Formula, Symmetry, Functional, Result
thortveitite-type chromium(II) diphosphate, -, r2SCAN meta-GGA, volume of the conventional unit cell (22 atoms) 256.5 Å³; volume per atom 11.66 Å³
silicon monotelluride (SiTe), P-3m1, r2SCAN+rVV10, unit cell volume (12 atoms) 308.9 Å³; volume per atom 25.74 Å³
MgLa2, Fmmm, r2SCAN meta-GGA, unit cell volume (Z = 4) 399.6 Å³
BaBi2B2O7, R32, GGA-PBEsol, "unit cell volume (hexagonal axes, 36 atoms) 516.0 Å³"
HoMnO3, P63cm, vdW-DF-cx, unit-cell volume 361.8 Å³; number of atoms in the cell 30; volume per atom 12.06 Å³
Hf3Si2, P4/mbm, HSEsol, unit-cell volume 176.9 Å³; number of atoms in the cell 10
CuPt-ordered Ga2AsSb, R3m, GGA-PBEsol, "unit-cell volume (hexagonal axes, 12 atoms) 307.4 Å³"
Mg2AgGaSe2S2, Fmm2, r2SCAN+rVV10, cell volume V 749.9 Å³; number of formula units Z 4
Tl2ZnGeS4, I-42m, DFT-LDA, unit cell volume 352.9 Å³; number of atoms in the cell 16
ScTiCo4Ga6, Amm2, HSE06 hybrid DFT, unit cell volume (24 atoms) 339.2 Å³; volume per atom 14.13 Å³
Cd2Ta2O7, Fd-3m, GGA-PBEsol, volume of the conventional unit cell 1117 Å³; number of atoms in the cell 88
VPd7, Fm-3m, GGA-PBEsol, cell volume (Z = 4) 459.6 Å³; volume per atom 14.36 Å³
HZO (HfZrO4), I41/a, GGA-PBE, cell volume (24 atoms) 275.3 Å³
CeCoGeH, P4/nmm, r2SCAN meta-GGA, conventional cell volume 117.0 Å³; number of atoms in the cell 8; volume per atom 14.63 Å³
V4Ru5Ge, P4/mmm, r2SCAN meta-GGA, unit cell volume 134.5 Å³; number of formula units Z 1; volume per atom 13.45 Å³
C8H7BrO2Ru, P-1, PET-MAD-S 1.6+D3(BJ) (machine-learned potential), cell volume V 448.4 Å³; number of formula units Z 2; volume per atom 11.80 Å³
Sc2AlN3, I4/mmm, MACE-MPA-0 (machine-learned potential), conventional cell volume (Z = 2) 128.4 Å³
barium chromate(V) (Ba3Cr2O8), R-3m, r2SCAN0, volume of the conventional unit cell (hexagonal axes) 603.3 Å³; number of atoms in the cell 39
Cu3Ag4, I4/mmm, r2SCAN+rVV10, unit-cell volume (Z = 2) 203.4 Å³; volume per atom 14.53 Å³
LaCu6P2, P4/mmm, r2SCAN meta-GGA, unit-cell volume 131.7 Å³; number of atoms in the cell 9
LaIr2B2C, I4/mmm, GGA-PBE, unit-cell volume 159.0 Å³; number of formula units Z 2
Ti3HfC4, Cmmm, r2SCAN meta-GGA, cell volume V 172.4 Å³; number of formula units Z 2
In2GaAlSb4, Cm, DFT-LDA, unit cell volume (16 atoms) 492.1 Å³
delta-titanium nitride, -, r2SCAN+D3(BJ), unit cell volume 74.84 Å³; number of atoms in the cell 8
AgFeF5, P-1, r2SCAN meta-GGA, unit cell volume 187.5 Å³; number of formula units Z 2; volume per atom 13.39 Å³
Ca4SnSiO8, Cmmm, r2SCAN meta-GGA, unit cell volume 337.7 Å³; number of formula units Z 2
MgZn2Se3, P3m1, DFT-LDA, unit cell volume (Z = 1) 137.4 Å³
MgLaLuO4, I4mm, GGA-PBE, unit-cell volume 180.7 Å³; number of atoms in the cell 14; volume per atom 12.91 Å³
Cr3FeRh6, P21/m, r2SCAN meta-GGA, unit-cell volume (Z = 2) 269.2 Å³
Mg2Ni2RuZn5, P4/mbm, r2SCAN meta-GGA, unit cell volume (Z = 2) 281.8 Å³
Na2In2SiS6, Cc, B3LYP, volume of the unit cell (Z = 4) 1175 Å³; volume per atom 26.71 Å³
Fr2MnTeO6, C2/m, r2SCAN+U, cell volume (Z = 4) 720.4 Å³